Calculated properties

## ilmenite TiFeO₃ (R3̄)
SevenNet-0 (machine-learned potential) results
cell volume V (hexagonal axes, Z = 6): 327.4 Å³

## Ga₃AlNSb₂As (Pm)
SOGGA11 results
cell volume V (Z = 1): 173.9 Å³
volume per atom: 21.74 Å³

## NiCu (P63/mmc)
EAM (force field) results
cell volume V (4 atoms): 45.78 Å³

## HfZr₅Fe₈In₂ (C2/m)
PET-OMat-S (machine-learned potential) results
cell volume V (32 atoms): 495.9 Å³
volume per atom: 15.50 Å³

## BaCo₄B₄ (P4₂/n)
DFT-r2SCAN results
cell volume V: 199.1 Å³
number of formula units Z: 2

## La₄Ir₃ (C2/m)
DFT-r2SCAN results
cell volume V (14 atoms): 401.7 Å³
volume per atom: 28.69 Å³

## YAg₃B (Pm3̄m)
SCAN results
cell volume V (5 atoms): 87.49 Å³

## AuCrS₂ (R3̄m)
DFT-PBEsol results
remark: not the ground state
cell volume V (hexagonal axes): 197.1 Å³
number of atoms in the cell: 12